DFT results

Within r²SCAN, rhombohedral LiFeS₂ in R3 is found to have a volume of the conventional unit cell (hexagonal axes) of 868.0 Å³ and a number of atoms in the cell of 36.
CaY2SnC in P4/mmm was studied in vdW-DF3-opt2, where its unit cell volume equals 116.3 Å³, its number of formula units Z equals 1 and its volume per atom equals 23.25 Å³.
hexagonal Zr₆FeIn₂ in P-62m was studied in r²SCAN, where its unit cell volume equals 195.3 Å³ and its number of atoms in the cell equals 9.
Within N12, Pd6InSb in P4/mmm is found to have a volume of the conventional unit cell of 126.9 Å³ and a number of formula units Z of 1.
Ir6SnGe in I-42m was studied in PET-OMat-S (machine-learned potential), where its unit cell volume equals 245.3 Å³, its number of formula units Z equals 2 and its volume per atom equals 15.33 Å³.
Within r²SCAN, tetragonal SrCu₂S₂ in I4/mmm is found to have a volume of the conventional unit cell (10 atoms) of 178.3 Å³.
Within r²SCAN, BaMg2In2 in P4/nmm is found to have a volume of the unit cell of 298.6 Å³ and a number of atoms in the cell of 10.
Within GGA-PBEsol, tetragonal YSc₂In₂N₅ in I4/mmm is found to have a cell volume of 249.1 Å³ and a number of formula units Z of 2.
Within SevenNet-0 (machine-learned potential), tetragonal ordered PdNi₂Zn₀.₅Cd₂.₅ in I4/mmm is found to have a unit cell volume of 370.3 Å³ and a number of atoms in the cell of 24.
rhombohedral LuInC₃N₆ in R3c was studied in r²SCAN-L, where its unit cell volume (hexagonal axes, 66 atoms) equals 973.9 Å³ and its volume per atom equals 14.76 Å³.
NiSi2 in Fm-3m was studied in GGA-PBE, where its cell volume (Z = 4) equals 161.6 Å³ and its volume per atom equals 13.46 Å³.
Within r²SCAN, K2PdTe2 in Immm is found to have a cell volume of 328.1 Å³, a number of atoms in the cell of 10 and a volume per atom of 32.81 Å³.
Within r²SCAN+D3(BJ), trigonal Hf₂PtS₆ in P-3m1 is found to have a volume of the unit cell (Z = 1) of 190.1 Å³ and a volume per atom of 21.12 Å³.
Ta4Mo in R-3m was studied in PET-MAD-S 1.6 (machine-learned potential), where its cell volume V (hexagonal axes, 15 atoms) equals 264.2 Å³.
CsRb2SrCl5 in Immm was studied in r²SCAN+rVV10, where its volume of the conventional unit cell (Z = 2) equals 663.3 Å³.
Pb2CdRuO6 in C2/m was studied in r²SCAN, where its cell volume V equals 269.8 Å³ and its number of formula units Z equals 2.
orthorhombic KHS (potassium hydrosulfide) in Pmc2₁ was studied in PET-OMAD-S (machine-learned potential), where its unit cell volume equals 364.5 Å³ and its number of formula units Z equals 4.
rhombohedral TcAuF₆ in R-3 was studied in r²SCAN (remark: doubtful: two programs disagree under PBEsol), where its unit-cell volume (hexagonal axes) equals 339.9 Å³, its number of formula units Z equals 3 and its volume per atom equals 14.16 Å³.
Within GGA-PBEsol, trigonal Ga₂NP in P3m1 is found to have a cell volume (4 atoms) of 62.07 Å³.
trigonal VReS₃Te in P3m1 was studied in rVV10, where its volume of the conventional unit cell equals 114.9 Å³ and its number of formula units Z equals 1.
NaLi5O3 in Amm2 was studied in r²SCAN, where its unit cell volume (18 atoms) equals 158.4 Å³ and its volume per atom equals 8.800 Å³.
Within r²SCAN+rVV10, trigonal Ga₂SiTe in P3m1 is found to have a unit-cell volume of 101.9 Å³ and a number of formula units Z of 1.
monoclinic TiCl₃ (titanium trichloride) in Cc was studied in r²SCAN+U+rVV10, where its unit cell volume (Z = 8) equals 745.9 Å³.
Within GGA-PBEsol, triclinic TaNb₂Si₂Ge₄ in P1 is found to have a volume of the unit cell (9 atoms) of 138.1 Å³ and a volume per atom of 15.34 Å³.